1. BaVO3 (Pm-3m): PBE K$_{0}$ 172 GPa
2. WGeTi (#107): SevenNet-l3i5 (machine-learned potential) K$_{0}$ 200 GPa
3. cubic NiP$_{2}$ (#205): PET-OMAD-S (machine-learned potential) K$_{0}$ 165 GPa
4. ReAlSi (P4/nmm): r2SCAN K$_{0}$ 223 GPa
5. Sr$_{3}$LaBi$_{2}$ (#71): SevenNet-0 (machine-learned potential) K$_{0}$ 25 GPa
6. CoTiAl$_{3}$ (#156): PET-OMat-S (machine-learned potential) K$_{0}$ 109 GPa
7. B1 ScSb: PET-OMAD-S (machine-learned potential) K$_{0}$ 67 GPa; vs expt.: bulk modulus 58 GPa
8. LuMgBC2 (Cm): r2SCAN K$_{0}$ 109 GPa
9. WNbAlC (#187): r2SCAN K$_{0}$ 207 GPa
10. GdZn2 (Imma): PBE K$_{0}$ 60 GPa
11. B4 MgO: PBEsol K$_{0}$ 112 GPa; vs expt.: MgO (periclase, Fm-3m): bulk modulus 163 GPa (adiabatic)
12. BaV$_{3}$S$_{6}$I$_{2}$ (#150): r2SCAN+rVV10 K$_{0}$ 24 GPa